{"compound": "monoclinic Ag3PdSc3O8", "space_group": "C2/m", "method": "r²SCAN", "Ag 4d orbital occupancy per atom": 9.7, "Ag 4d-band center vs. VBM (occupied states) [eV]": -2.67, "Pd 4d orbital occupancy per atom": 7.9, "Pd 4d-band center vs. VBM (occupied states) [eV]": -3.81, "Sc 3d orbital occupancy per atom": 1.2, "Sc 3d-band center vs. VBM (occupied states) [eV]": -3.26}
{"compound": "monoclinic Pt2SnGe2", "space_group": "C2/m", "method": "r²SCAN", "B_0 [GPa]": 124}
{"compound": "Y4SiPTe2", "space_group": "P2/m", "system": "neutral P-on-Si antisite, 32-atom cell", "method": "GGA-PBEsol", "density of electronic states g(E) within roughly 0.4 eV on either side of the Fermi level [states/eV per atom]": 0.306}
{"compound": "Cu6Zn5Ga", "space_group": "Cmmm", "method": "r²SCAN", "DOS at the Fermi level [per eV per atom]": 0.22}
{"compound": "tetragonal Zr5Cd3", "space_group": "P4/mmm", "method": "r²SCAN", "formation energy from the elements [eV per atom]": -0.1}
{"compound": "monoclinic CuAsF5", "space_group": "C2/c", "method": "r2SCAN+U+rVV10", "electric field gradient V_zz at Cu [×10²¹ V/m²]": -19.8, "copper electric field gradient (EFG) asymmetry parameter": 0.26, "size of the Cu NMR quadrupolar coupling C_Q [MHz]": 105, "highest Cu NQR frequency [MHz]": 53.3, "electric field gradient V_zz at As [×10²¹ V/m²]": -25.9, "arsenic electric field gradient (EFG) asymmetry parameter": 0.15}
{"compound": "tetragonal PtAuSn4", "space_group": "P4/mmm", "method": "r²SCAN", "Fermi-level density of states g(E_F) in the presence of SOC [per eV per atom]": 0.39}
{"compound": "(-113) triclinic K4SnO4 surface", "space_group": "P-1", "system": "O termination above K, from the bulk band edges", "method": "r²SCAN", "surface EA [eV]": 1.4}
{"compound": "rhombohedral In2(CN2)3", "space_group": "R-3c", "method": "r²SCAN", "highest infrared-active longitudinal optical mode frequency [cm-1]": 2254}
{"compound": "trigonal In3AlAs2Sb2", "space_group": "P3m1", "system": "uniaxially strained by +2% along [0001], zero transverse strain", "method": "PET-OMAD-S (machine-learned potential)", "lowest optical-branch frequency at the BZ center (negative for an imaginary mode) [cm-1]": 28.45}
{"compound": "(11-20) rhombohedral NiSc7Br12 surface", "space_group": "R-3", "system": "Br termination above Br, Br and Sc, from the bulk band edges", "method": "r2SCAN+rVV10", "valence band maximum below the vacuum level [eV]": 4.0}
{"compound": "CoMn2S4", "space_group": "Fd-3m", "method": "r²SCAN", "shear modulus G [GPa]": 33.4, "tensile modulus [GPa]": 87.2, "Poisson's ratio ν": 0.31, "density [g/cm³]": 4.06, "bulk modulus B [GPa]": 74.8, "universal anisotropy": 1.0}
{"compound": "Zn(Al0.875Ga0.125)2O4", "space_group": "Fd-3m", "system": "chemically disordered alloy", "method": "HSE", "computed SOC-corrected band gap [eV]": 5.76, "computed bandgap bowing coefficient b [eV]": 0.53}
{"compound": "orthorhombic LaPdAl2", "space_group": "Cmcm", "method": "r²SCAN", "nearest-neighbour Pd–Al distance [Å]": 2.54, "nearest-neighbour La–Pd distance [Å]": 3.10}
{"compound": "monoclinic BaSrCa3Te5", "space_group": "Cm", "method": "BEEF-vdW", "formation energy from the elements [eV per atom]": -1.7}
{"compound": "tetragonal YNi4In6", "space_group": "I-42m", "method": "r²SCAN", "elastic modulus c11 [GPa]": 194, "elastic modulus c12 [GPa]": 39.9, "elastic modulus c13 [GPa]": 58.7, "elastic modulus c33 [GPa]": 183, "elastic modulus c44 [GPa]": 55.2, "elastic modulus c66 [GPa]": 40.2}
{"compound": "RuB2 on AlGaSb2(110)", "method": "r²SCAN", "energy per unit interface area [J m⁻²]": 1.03}
{"compound": "tetragonal Ca2LaAu2", "space_group": "P4/mbm", "method": "r²SCAN", "remark": "metallic, and in good metals electrons carry most of the heat", "Pugh's ratio B/G": 2.67, "longitudinal wave velocity [km/s]": 3.18, "S-wave velocity V_S [km/s]": 1.59, "average sound velocity [km/s]": 1.78, "Debye temperature [K]": 175, "minimal lattice thermal conductivity (k_min) [W/(m K)]": 0.38}
{"compound": "TiPt2Cu", "space_group": "I4/mmm", "method": "r²SCAN", "bare conduction-electron plasma energy E_p [eV]": 4.83, "lowest bare plasma energy over all polarisations [eV]": 3.96, "position of the lowest plasmon resonance [eV]": 20.72, "solar energy absorption of an opaque layer [%]": 43, "luminous transmittance T_lum for a 10 nm thin film [%]": 14, "hyperbolic bandwidth [eV]": 0.22}
{"compound": "trigonal La2O3(0001)/orthorhombic GeSe(100) interface, coincidence cell 2", "method": "r2SCAN+rVV10 with HSE06 band edges", "valence band lineup (La2O3 measured from GeSe) [eV]": -2.58, "conduction band lineup (La2O3 measured from GeSe) [eV]": 1.36}
{"compound": "orthorhombic Nb5Pb", "space_group": "Cmmm", "method": "PET-OMat-S (machine-learned potential)", "remark": "without LO-TO splitting", "ω_max(Γ) [cm-1]": 227}
{"compound": "Pt4SnGe", "space_group": "C2/c", "method": "r²SCAN", "CIELAB lightness L*": 80, "a* (CIELAB colour)": -1, "colour coordinate b*": 4, "C*": 4}
{"compound": "rhombohedral Ba3Bi2Te2S4", "space_group": "R-3m", "method": "HSE06 + spin-orbit coupling", "S (undoped, τ ∝ 1/DOS, 300 K) [uV/K]": -444, "S (undoped, τ ∝ 1/DOS, 600 K) [uV/K]": -285, "S (undoped, τ ∝ 1/DOS, 900 K) [uV/K]": -211}
{"compound": "NaBiIn2Cl6", "space_group": "P21/c", "method": "r2SCAN+rVV10", "average net Bader charge per Na atom [e]": 0.88, "average net Bader charge per Bi atom [e]": 1.76, "average net Bader charge per In atom [e]": 0.81, "average net Bader charge per Cl atom [e]": -0.71}
{"compound": "Na3LiWO5", "space_group": "P-1", "method": "r²SCAN", "elastic modulus c24 [GPa]": 6.3, "elastic modulus c25 [GPa]": -3.6, "elastic modulus c26 [GPa]": 0.0, "elastic modulus c34 [GPa]": -1.0, "elastic modulus c35 [GPa]": -33.2, "elastic modulus c36 [GPa]": 7.9}
{"compound": "AgCuO2", "space_group": "C2", "method": "r2SCAN+U", "magnetic moment [Bohr magnetons per atom]": 0.0}
{"compound": "V4Mn", "space_group": "R-3m", "method": "r²SCAN", "V/N [Å³ per atom]": 13}
{"compound": "AgSbF6", "space_group": "Ia-3", "system": "interstitial Sb, in the growth that favours it most", "method": "r2SCAN with HSE06 band edges", "remark": "further charges may be stable", "defect formation energy at mid-gap [eV]": 1.01}
{"compound": "monoclinic Ti2VO2(PO4)2", "space_group": "P21/c", "method": "HSE", "electronic dielectric constant": 4.16, "optical refractive index": 2.04, "birefringence": 0.196, "reflectance R (hν < E_g)": 0.117, "electronic polarizability volume [Å³ per formula unit]": 21.5}
{"compound": "monoclinic C5H4N2O7U", "space_group": "P21/c", "method": "r2SCAN+rVV10", "elastic modulus c11 [GPa]": 43.5, "elastic modulus c12 [GPa]": 31.5, "elastic modulus c13 [GPa]": 31.3, "elastic modulus c22 [GPa]": 112, "elastic modulus c23 [GPa]": 29.5, "elastic modulus c33 [GPa]": 34.7}
{"compound": "PtTe2 on MoTeSe", "method": "HSE06 with r2SCAN's spin-orbit shift", "computed bandgap of MoTeSe [eV]": 1.59, "computed bandgap of PtTe2 [eV]": 0.646}
{"compound": "(11-1) monoclinic CaNbF6 surface", "space_group": "C2/m", "system": "F termination above CaNbF4", "method": "r²SCAN", "surface formation energy [J m⁻²]": 0.3}